Computed values

| crystal | symmetry | system | functional | result |
|---|---|---|---|---|
| KEu(SO4)2·H2O | P2_1/c | - | r²SCAN | bandgap pressure coefficient αP 58.3 meV/GPa; calculated change in band gap per unit volumetric strain -1.50 eV; calculated aV (lowest direct gap) -1.50 eV; volume scaling exponent of the magnetic moment 0.02; bulk modulus B 25.8 GPa |
| Y2FeSbO7 | Imma | (101) surface | r²SCAN | surface energy 1.41 J/m² |
| In4SeS5 | Pmmn | - | HSE06 with spin-orbit coupling where it matters, averaged at 300 K, over all directions | average hole effective mass (HSE06) 0.89 mₑ |
| calcium-ferrite-type CaGa2O4 | Pnma | for T = 300 K | r²SCAN | heat-carrier mean free path (median) 25 nm; thermal-conductivity-weighted median phonon group velocity 3.8 km/s; median τph (heat carriers) 5.8 ps |
| R-3m B6As(10-11) on F-43m InAs(110) | - | - | r²SCAN+rVV10 with HSE06 band edges | VBO (B6As − InAs) -1.03 eV; CBO (B6As − InAs) 2.07 eV |
| Ga3Pd12Sb | P4/mmm | - | r²SCAN | mean net atomic charge of Pd from Bader analysis -0.23 e; mean net atomic charge of Ga from Bader analysis 0.68 e; mean net atomic charge of Sb from Bader analysis 0.70 e |
| AlCd2AgO4 | I-42m | - | r²SCAN | effective e33 along the optimum direction 0.83 C/m2; piezoelectric coefficient d33 maximized over crystal orientation 13.5 pC/N; highest shear-mode piezoelectric charge coefficient 25.8 pC/N; absolute value of the hydrostatic piezoelectric modulus dh 0.0 pC/N; largest longitudinal piezoelectric voltage constant 106 mV m/N; highest electromechanical coupling constant K² (thickness mode) 3.6 % |
| CaFe4Ge6 | I-42m | - | r²SCAN | max. atomic-sphere spin moment ms 1.78 μ_B; total energy of the lowest non-AM ordering minus that of the lowest AM ordering -40 meV per magnetic atom |
| Ag2CuPO4 | P1 | - | r²SCAN+rVV10 | E_f -1.27 eV/atom |
| BaTm2NiO5 | Pnma | - | r²SCAN | ρ 8.67 g/cm^3; energy relative to the most stable decomposition products 2 meV/atom |
| Pt5CaSi2 | Immm | - | r²SCAN | bulk modulus B0 176 GPa |
| YLa7Se12 | C2 | - | PBEsol | average volume per atom 33.2 Å3/atom |